First-principles data

[PBEsol] InPb in C2/m, No. 12: cell volume V (8 atoms) = 223.2 Å³
[r²SCAN] Ce2Mg3Co2 in Cmmm, No. 65: cell volume V (14 atoms) = 293.4 Å³
[LDA] Li4Bi3 in Immm, No. 71: cell volume V = 297.6 Å³, number of formula units Z = 2, volume per atom = 21.26 Å³
[r2SCAN+rVV10] thorium tritelluride in Cmcm, No. 63: cell volume V (16 atoms) = 510.2 Å³
[r²SCAN] Li2BaTiSe4 in I-42m, No. 121: cell volume V (Z = 2) = 421.3 Å³
[HSEsol] Cs2NaP7 in P1, No. 1: cell volume V (10 atoms) = 322.1 Å³, volume per atom = 32.21 Å³
[LDA] ordered MgP0.5Sb1.5 in Cmc2_1, No. 36: cell volume V (24 atoms) = 726.7 Å³
[PET-OMat-S (machine-learned potential)] ordered Ta0.5Nb0.5P in Pmc2_1, No. 26: cell volume V = 128.5 Å³, number of atoms in the cell = 8
[HSE06] HfZnAs2 in P3m1: cell volume V = 87.04 Å³, number of formula units Z = 1
[PET-OMat-S (machine-learned potential)] Nb2Ti2CN3 in Cmmm, No. 65: cell volume V = 168.8 Å³, number of formula units Z = 2
[PBEsol] MgZn2WAs4 in I-42m: cell volume V (16 atoms) = 375.1 Å³
[r²SCAN] CaAuAl4Ge2 in R-3m, No. 166: cell volume V (hexagonal axes) = 485.8 Å³, number of atoms in the cell = 24
[HSE06] VNi3Se4 in P-43m, No. 215: cell volume V = 158.9 Å³, number of atoms in the cell = 8, volume per atom = 19.86 Å³
[LDA] Ca3SbCl3 in Pm-3m, No. 221: cell volume V (Z = 1) = 196.2 Å³
[PET-OMat-S (machine-learned potential)] TiV2 in Fd-3m: cell volume V (Z = 8) = 359.9 Å³
[PBE] NbMoV2Se8 in Pmmm, No. 47: cell volume V (12 atoms) = 262.4 Å³, volume per atom = 21.86 Å³
[r²SCAN] tellurium trioxide in C2/c, No. 15: cell volume V = 441.9 Å³, number of formula units Z = 8, volume per atom = 13.81 Å³
[r²SCAN] AgLa2Y in I-4m2, No. 119: cell volume V = 239.3 Å³, number of atoms in the cell = 8, volume per atom = 29.92 Å³
[RPBE] Nb2Zr2CN in P4mm, No. 99: cell volume V (Z = 1) = 92.55 Å³
[r2SCAN+SOC] Hf4PdAg in Cmmm, No. 65: cell volume V (12 atoms) = 237.6 Å³
[PBE] sodium hexachlorostannate(IV) in P4/mnc, No. 128: cell volume V (18 atoms) = 524.8 Å³
[r²SCAN] Zr2Rh3Cd in P-3m1, No. 164: cell volume V (6 atoms) = 102.4 Å³
[BKS (force field)] α-cristobalite silicon dioxide: cell volume V = 158.1 Å³, number of atoms in the cell = 12
[PBEsol] SrPbTi2O6 in I-42m, No. 121: cell volume V (20 atoms) = 238.7 Å³